First-principles data

Calculations on orthorhombic TlRbSe₃ [Cmc2₁, No. 36] with r2SCAN+rVV10 yield an electron effective mass along the a axis of 0.24 m0, a c-axis electron effective mass of 0.55 m0 and a me* along b of 7.3 m0.
Calculations on orthorhombic MoHg₂TlF₆ [Immm, No. 71] with r2SCAN+U yield an electron effective mass along the a axis of 7.0 m0, a c-axis electron effective mass of 12 m0 and a me* along b of 22 m0.
With r2SCAN+rVV10, we obtain for monoclinic AuCs₆H₂Br₃ [C2/m, No. 12] an electron mass 2° off the c-axis of 0.45 m0, a me* along b of 0.51 m0 and a me* at 2° from the (100) plane normal of 1.1 m0.
With r2SCAN+rVV10, we obtain for triclinic C₁₆H₁₆BClFeO₃ [P1̄, No. 2] a me* at 9° from a of 18 m0.
With r²SCAN, we obtain for orthorhombic ZrCaO₃ [Pbam, No. 55] an electron effective mass along the a axis of 0.51 m0, a me* along b of 0.62 m0 and a c-axis electron effective mass of 2.6 m0.
Calculations on trigonal RuZnRbCl₆ [P312, No. 149] with r2SCAN+rVV10 yield an electron mass m* in the basal (ab) plane of 16 m0.
With r2SCAN+rVV10, we obtain for monoclinic C₂₀H₈N₂S₄ [P2₁, No. 4] a me* along b of 1.9 m0 and an effective mass mn* for electrons 19° away from [101̄] of 37 m0.
With r²SCAN, we obtain for BaGd2ZnO5 [Pnma] a me* along b of 0.95 m0, a c-axis electron effective mass of 1.0 m0 and an electron effective mass along the a axis of 2.5 m0.
With r2SCAN+U, we obtain for triclinic Pd₃CoCs₂F₁₂ [P1̄, No. 2] an electron mass 9° off the c-axis of 2.7 m0, an electron effective mass m* along a direction tilted 11° from the reciprocal axis b* of 5.9 m0 and a me* at 25° from the (100) plane normal of 25 m0.
Calculations on triclinic LaSe₂F [P1̄, No. 2] with r²SCAN yield a me* at 2° from b of 0.20 m0, a conduction-band effective mass at 15° from the normal to the (001) plane of 2.0 m0 and a me* at 24° from the (100) plane normal of 7.4 m0.
Calculations on orthorhombic CdSrBaAsP [Cmc2₁, No. 36] with r2SCAN+rVV10 yield a c-axis electron effective mass of 0.18 m0, a me* along b of 0.23 m0 and an electron effective mass along the a axis of 0.26 m0.
Calculations on tetragonal ZrAg₄Se₄ [I4̄2m, No. 121] with r2SCAN+rVV10 yield an electron mass m* in the basal (ab) plane of 0.33 m0 and a c-axis electron effective mass of 0.42 m0.
With r2SCAN+U, we obtain for orthorhombic ZnMnO₅As [Pnma, No. 62] a me* along b of 1.1 m0, an electron effective mass along the a axis of 1.4 m0 and a c-axis electron effective mass of 1.4 m0.
With r2SCAN+U, we obtain for AgCoScF6 [P-31c] an electron mass m* in the basal (ab) plane of 0.85 m0 and a c-axis electron effective mass of 0.86 m0.
With r2SCAN+rVV10, we obtain for Ba2Cd2O2TeSe [P3m1] an electron mass m* in the basal (ab) plane of 0.20 m0 and a c-axis electron effective mass of 0.55 m0.
With r2SCAN+rVV10, we obtain for monoclinic P₄O₃S₆ [P2₁/m, No. 11] an effective mass mn* for electrons 6° away from [101] of 1.1 m0, a me* along b of 2.6 m0 and a [101̄]-direction electron mass of 18 m0.
With r2SCAN+U+rVV10, we obtain for monoclinic CrInBr₆ [C2, No. 5] a conduction-band effective mass at 10° from the normal to the (001) plane of 6.8 m0, a me* along b of 7.9 m0 and a me* at 10° from a of 42 m0.
With r2SCAN+rVV10, we obtain for monoclinic ZnLiKCl₄ [P2₁/m, No. 11] a conduction-band effective mass at 9° from the normal to the (001) plane of 0.45 m0, a me* along b of 0.49 m0 and a me* at 9° from a of 0.56 m0.
Calculations on CsPbErCl6 [P312] with r2SCAN+rVV10 yield an electron mass m* in the basal (ab) plane of 2.5 m0 and a c-axis electron effective mass of 3.1 m0.
With r2SCAN+rVV10, we obtain for monoclinic BaKSbS₄ [P2₁/m, No. 11] a me* along b of 0.44 m0, an electron mass 8° off the c-axis of 0.58 m0 and a me* at 8° from the (100) plane normal of 1.1 m0.
Calculations on monoclinic C₈H₇BrO₃ [C2/c, No. 15] with r2SCAN+rVV10 yield a conduction-band effective mass at 23° from the normal to the (001) plane of 4.6 m0, a me* along b of 23 m0 and a [101̄]-direction electron mass of 44 m0.
Calculations on orthorhombic HgSr₂As₂ [Cmc2₁, No. 36] with r2SCAN+rVV10 yield a me* along b of 0.10 m0, an electron effective mass along the a axis of 0.13 m0 and a c-axis electron effective mass of 0.13 m0.
Calculations on monoclinic Pu₂Si₂O₇ [C2/m, No. 12] with r²SCAN yield a me* along b of 11 m0 and an effective mass mn* for electrons 24° away from [101] of 39 m0.
With r²SCAN, we obtain for monoclinic CuAgF₄ [P2₁/c, No. 14] a me* at 3° from a of 1.6 m0 and a me* along b of 2.0 m0.
Calculations on rhombohedral AuRb₂I [R3̄m, No. 166] with r2SCAN+rVV10 yield an electron mass m* in the basal (ab) plane of 0.46 m0 and a c-axis electron effective mass of 0.78 m0.
With r2SCAN+rVV10, we obtain for monoclinic CdCsAsS₃ [P2₁/c, No. 14] a me* along b of 1.4 m0, an electron mass 15° off the c-axis of 1.9 m0 and a me* at 15° from the (100) plane normal of 4.0 m0.
Calculations on scheelite WSrO₄ [I4₁/a, No. 88] with r²SCAN yield an electron mass m* in the basal (ab) plane of 2.5 m0 and a c-axis electron effective mass of 9.6 m0.
With r2SCAN+rVV10, we obtain for rhombohedral SmCsTe₂ [R3̄m, No. 166] an electron mass m* in the basal (ab) plane of 0.41 m0 and a c-axis electron effective mass of 0.62 m0.
With r²SCAN, we obtain for Gd2Mo3O12 [Pba2] a c-axis electron effective mass of 2.3 m0, a me* along b of 3.8 m0 and an electron effective mass along the a axis of 3.8 m0.
With r²SCAN, we obtain for Cs2Li2CeO4 [C2/m] a me* along b of 14 m0.
Calculations on monoclinic CaScO₅As [C2/c, No. 15] with r²SCAN yield an electron mass 12° off the c-axis of 0.61 m0 and an electron mass transverse to that direction of 0.50 m0.
Calculations on CsBiBeS3 [P21/m] with r2SCAN+rVV10 yield an effective mass mn* for electrons 4° away from [101] of 0.43 m0, a me* along b of 0.70 m0 and a [101̄]-direction electron mass of 5.0 m0.